| Crystal | Symmetry | Theory | Result |
|---|---|---|---|
| orthorhombic silver niobium oxide | Pbcm | HSEsol | conventional cell volume (40 atoms) 474.0 Å³ |
| Ca3GaSi3 | Imm2 | r²SCAN | unit cell volume (Z = 2) 320.3 Å³; volume per atom 22.88 Å³ |
| Pd₃Ir | Pm3̄m | r²SCAN | unit cell volume (4 atoms) 58.84 Å³; volume per atom 14.71 Å³ |
| CoMnO3(OH) | Pmn21 | r²SCAN | cell volume (Z = 2) 109.8 Å³ |
| SrRhAuGa₂ | P4/nmm | r²SCAN | unit-cell volume 201.9 Å³; number of formula units Z 2 |
| NaSr₂GdO₄ | Cmmm | r²SCAN | volume of the conventional unit cell 256.3 Å³; number of atoms in the cell 16; volume per atom 16.02 Å³ |
| OsRhAl₂ | P4/mmm | r²SCAN | unit cell volume (4 atoms) 53.32 Å³; volume per atom 13.33 Å³ |
| Mg₂Pd₃Pt₃ | Pmmm | r²SCAN | volume of the unit cell (8 atoms) 121.4 Å³ |
| GaAlSb₂ | I4̄2d | r2SCAN+rVV10 | cell volume V 461.4 Å³; number of formula units Z 4 |
| CrTa2O5N | P1 | r2SCAN+U | unit cell volume (18 atoms) 202.5 Å³; volume per atom 11.25 Å³ |
| BaGa12O19 | P63mc | r²SCAN | conventional cell volume (Z = 2) 672.0 Å³ |
| PtAlGe | F-43m | HSE | cell volume 207.4 Å³; number of formula units Z 4 |
| hcp vanadium metal | P6₃/mmc | GGA-PBE | unit cell volume (2 atoms) 27.83 Å³; volume per atom 13.91 Å³ |
| Pb18TiSnO22 | I4 | HSE06+D3 | unit cell volume (Z = 2) 1488 Å³; volume per atom 17.72 Å³ |
| alpha-Sr2CrO4 | I4/mmm | r²SCAN | volume of the conventional unit cell (Z = 2) 179.9 Å³; volume per atom 12.85 Å³ |
| MgB₁₂H₉ | P3̄m1 | r2SCANh | unit cell volume (Z = 2) 463.8 Å³; volume per atom 10.54 Å³ |